crystal; space group; theory; result
KBa2Ta3O10; I4mm; DFT (r2SCAN); unit cell volume (Z = 2) 479.7 Å³
Li2LaBiS4; C2/m; PET-MAD-S 1.6+D3(BJ) (machine-learned potential); "unit cell volume 347.6 Å³; number of atoms in the cell 16"
Ta4Ti2C3; P3m1; PET-OMAD-S (machine-learned potential); "unit cell volume 119.9 Å³; number of atoms in the cell 9"
NaThAgAs2; P-3m1; HSEsol; "unit cell volume 238.2 Å³; number of atoms in the cell 10"
YVO4; I41/amd; vdW-DF3-opt2; "unit cell volume 319.4 Å³; number of atoms in the cell 24"
Hf3Zr9O4; R32; DFT (r2SCAN); "unit cell volume (hexagonal axes) 851.5 Å³; number of formula units Z 3; volume per atom 17.74 Å³"
Re2Mo2S3Te5; Pm; r2SCAN+D3(BJ); "unit cell volume (12 atoms) 274.4 Å³; volume per atom 22.87 Å³"
SnSi3Ge4; P-43m; GFN1-xTB (tight binding); "unit cell volume 192.6 Å³; number of atoms in the cell 8; volume per atom 24.08 Å³"